DFT results

Al2 La1 Lu1 O6 (#155) was studied in optB88-vdW, where its volume of the conventional unit cell (hexagonal axes) equals 322.6 Å³ and its number of atoms in the cell equals 30.

Within r2SCAN, Cs1 Mo2 Na3 O20 U4 (#2) is found to have a volume of the conventional unit cell (30 atoms) of 490.8 Å³.

Ge2 O6 Si1 Zr1 (#123) was studied in r2SCAN, where its unit cell volume (Z = 1) equals 117.5 Å³.

Within PBEsol, Cu3 Ge4 O12 Sr1 (#204) is found to have a unit-cell volume of 387.6 Å³, a number of formula units Z of 2 and a volume per atom of 9.690 Å³.

Within r2SCAN, Sr3VSb3 (Pnma) is found to have a unit cell volume (28 atoms) of 948.4 Å³.

InGa2B2P5 (R3m) was studied in PBEsol, where its unit cell volume (hexagonal axes) equals 523.7 Å³ and its number of formula units Z equals 3.

ZnIn2SnP4 (Amm2) was studied in PET-OMat-S (machine-learned potential), where its volume of the conventional unit cell (Z = 2) equals 397.8 Å³.

zinc tin nitride (#166) was studied in PBEsol, where its conventional cell volume (hexagonal axes) equals 133.7 Å³ and its number of atoms in the cell equals 12.

Within EAM (force field), Ag1 Al1 Zr1 (#194) (remark: doubtful: it relaxed to a cell whose proportions differ from the given one's by over 8%) is found to have a unit cell volume of 117.1 Å³, a number of atoms in the cell of 6 and a volume per atom of 19.51 Å³.

Ni1 Y1 (#194) was studied in SevenNet-0 (machine-learned potential), where its unit cell volume (4 atoms) equals 84.49 Å³.

pyrite-type palladium disulfide (#205) was studied in PBEsol, where its conventional cell volume equals 200.2 Å³ and its number of formula units Z equals 4.

Ca1 Cu1 F1 Sn1 (#129) was studied in r2SCAN, where its unit cell volume (8 atoms) equals 147.9 Å³ and its volume per atom equals 18.49 Å³.

Fe2 S1 Se1 (#26) was studied in MACE-MPA-0 (machine-learned potential), where its cell volume equals 109.5 Å³ and its number of atoms in the cell equals 8.

Within PBEsol, sudburyite (palladium antimonide) is found to have a unit cell volume of 80.62 Å³ and a number of atoms in the cell of 4.

Ag1 C1 N1 Te1 (#58) was studied in HSE06, where its conventional cell volume equals 443.4 Å³ and its number of atoms in the cell equals 16.

C1 Hf1 N1 Ta1 (#123) was studied in PBEsol, where its unit cell volume equals 44.65 Å³ and its number of formula units Z equals 1.